Simulation summary

We ran DFT (r2SCAN) on Nb₅Cr₄Mn (#123) and found that its unscreened Drude plasma energy is 5.95 eV, its minimum principal-axis bare plasma energy ħω_p,min is 5.16 eV, its position of the lowest plasmon resonance is 11.14 eV, its solar absorptance αs (opaque) is 39 %, its light transmittance τv of a 10 nm layer is 12 % and its width of the photon-energy range with hyperbolic dispersion is 0.00 eV.
We ran r²SCAN+rVV10 on Eu₂PI (#166) and found that its unscreened Drude plasma energy is 0.80 eV, its minimum principal-axis bare plasma energy ħω_p,min is 0.63 eV, its solar absorptance αs (opaque) is 77 %, its light transmittance τv of a 10 nm layer is 67 % and its absorptive part ε2 of the interband dielectric function averaged from 800 to 2500 nm is 6.2.
We ran DFT (r2SCAN) on LaIrPt (#187) and found that its unscreened Drude plasma energy is 1.54 eV, its minimum principal-axis bare plasma energy ħω_p,min is 1.49 eV, its position of the lowest plasmon resonance is 12.06 eV, its solar absorptance αs (opaque) is 44 %, its light transmittance τv of a 10 nm layer is 14 % and its width of the photon-energy range with hyperbolic dispersion is 0.00 eV.
When Sr3Au4Al4 (Immm) is calculated with DFT (r2SCAN), the unscreened Drude plasma energy is 3.95 eV, the minimum principal-axis bare plasma energy ħω_p,min is 3.67 eV, the position of the lowest plasmon resonance is 12.91 eV, the localised surface plasmon Q factor (−ε1/ε2) for 633 nm light is 0.33, the solar absorptance αs (opaque) is 41 % and the light transmittance τv of a 10 nm layer is 36 %.